Calculated properties

Ccce AuSn4(001) on I41/amd TbPO4(110) by r2SCAN+rVV10 with HSE06 band edges (remark: this method failed a lab check: a barrier's change between two metals on one substrate; 4f levels left out) -> n-type SBH 2.96 eV, p-type SBH 4.95 eV